DFT results

Crystal & Symmetry & Case & Theory & tin isomer shift referenced to SnO$_2$ or CaSnO$_3$ [mm/s] & Nuclear quadrupole splitting of Sn [mm/s] & EFG V$_{zz}$ (Sn) [×10²¹ V/m²] & (V$_{xx}$ − V$_{yy}$)/V$_{zz}$ at the Sn site \\
\hline
Cu$_6$GaSn & Pmm2 & Mössbauer signal from 119Sn nuclei & DFT (r2SCAN) & 1.54 & -0.13 & 1.55 & 0.36 \\
Ag5GaSn & C2/c & 119Sn Mössbauer spectrum & DFT (r2SCAN) & 2.18 & -1.04 & 12.1 & 0.49 \\
KBiSnI6 & P312 & 119Sn Mössbauer spectrum & r²SCAN+rVV10 & 4.08 & 0.00 & 0.056 & 0.00 \\
Ag$_2$Se$_4$SnSr & I222 & Mössbauer signal from 119Sn nuclei & r²SCAN+rVV10 & 1.61 & -0.10 & 1.14 & 0.70 \\